First-principles data

crystal & symmetry & theory & result \\
\hline
KBa$_2$MnTe$_4$Br & No. 140 & DFT-PBE & density 4.69 g/cm³; energy above competing phases 143 meV/atom; cohesive energy 3.30 eV/atom \\
SrLuMn4P4 & P4/mmm & DFT (r2SCAN) & density 5.85 g/cm³; energy above competing phases 116 meV/atom; cohesive energy 4.16 eV/atom; states at Fermi level 0.39 per eV per atom \\
BeAl$_2$GeO$_6$ & No. 4 & DFT (r2SCAN) & density 4.50 g/cm³; cohesive energy 5.98 eV/atom \\
TlVCl3 & P63/mmc & r²SCAN+rVV10 & density 5.00 g/cm³; energy above competing phases -27 meV/atom; cohesive energy 3.82 eV/atom \\
Gd$_3$TlC & No. 221 & DFT (r2SCAN) & density 9.30 g/cm³; energy above competing phases -116 meV/atom; cohesive energy 4.85 eV/atom; states at Fermi level 0.06 per eV per atom \\
Li$_3$Ni$_3$FeO$_8$ & No. 12 & r²SCAN+U & density 4.65 g/cm³; energy above competing phases 36 meV/atom \\
Si2O3Br2 & Cmcm & r²SCAN+rVV10 & density 2.60 g/cm³; energy above competing phases 57 meV/atom; cohesive energy 5.24 eV/atom \\
GdNiSb & No. 194 & DFT-PBE & density 8.58 g/cm³; energy above competing phases 61 meV/atom; cohesive energy 4.54 eV/atom; states at Fermi level 0.34 per eV per atom \\